Simulation summary

* InGaN2 [R-3m]: PET-MAD-S 1.6 (machine-learned potential) unit cell volume (hexagonal axes) 131.8 Å³, number of atoms in the cell 12
* GaAl5Sb2As4 [P-4m2]: r²SCAN+rVV10 volume of the conventional unit cell (12 atoms) 295.7 Å³
* Pd2CoNi3Sn8 [P1]: HSE06 hybrid DFT volume of the unit cell 258.7 Å³, number of atoms in the cell 14, volume per atom 18.48 Å³
* half-Heusler LiAlSi: r2SCAN meta-GGA cell volume V 207.1 Å³, number of formula units Z 4
* BeMgSi2As4 [I-42m]: r²SCAN0 unit-cell volume (16 atoms) 331.4 Å³
* Ba2CoWO6 [Fm-3m]: r2SCAN meta-GGA unit-cell volume 529.3 Å³, number of atoms in the cell 40
* Ca3Au9In2 [Immm]: r2SCAN meta-GGA cell volume (Z = 2) 604.2 Å³, volume per atom 21.58 Å³
* Na3Dy4Cu24ZnO32 [I23]: r²SCAN+U unit cell volume (Z = 2) 1358 Å³
* Tl2InGaTe4 [I-42m]: r²SCAN+rVV10 unit cell volume 510.7 Å³, number of atoms in the cell 16
* As8Se3S [P3m1]: PBE+D3(BJ) cell volume V 251.0 Å³, number of formula units Z 1
* BaPdCu2 [R3m]: r2SCAN meta-GGA volume of the unit cell (hexagonal axes, 12 atoms) 266.3 Å³, volume per atom 22.19 Å³
* Bi2ZnTiO6 [Cm]: vdW-DF3-opt2 volume of the conventional unit cell (20 atoms) 279.6 Å³
* BiZnO2I [P4mm]: DFT (PBE) volume of the unit cell (5 atoms) 106.5 Å³
* La4PdGa [C2/c]: r2SCAN meta-GGA volume of the unit cell (24 atoms) 702.5 Å³
* InAl2Sb3 [Imm2]: DFT (PBEsol) conventional cell volume 371.4 Å³, number of formula units Z 2
* LiNbO3-type ZnSnO3: HSE06 hybrid DFT unit-cell volume (hexagonal axes, Z = 6) 336.6 Å³, volume per atom 11.22 Å³
* Ga3B3As4Bi2 [P3m1]: DFT (PBEsol) unit cell volume (12 atoms) 246.4 Å³, volume per atom 20.53 Å³
* Hf3Zr3Ti2O16 [C2]: DFT (PBE) volume of the unit cell 538.6 Å³, number of formula units Z 2
* perovskite BaSnO3: r²SCAN+D3(BJ) volume of the conventional unit cell (Z = 1) 69.90 Å³
* Ca2Pt2Ga [C2/m]: HSE06 hybrid DFT unit-cell volume 213.6 Å³, number of formula units Z 2
* Rh2Be2Zn [I4/mmm]: r2SCAN meta-GGA cell volume 112.2 Å³, number of atoms in the cell 10
* AlN [F-43m]: MS2 volume of the conventional unit cell (Z = 4) 83.10 Å³
* PbHfV2O8 [P2_1/c]: r²SCAN+U volume of the conventional unit cell (48 atoms) 578.9 Å³
* α-FeMoO4 [C2/m]: r²SCAN+U volume of the conventional unit cell 620.2 Å³, number of atoms in the cell 48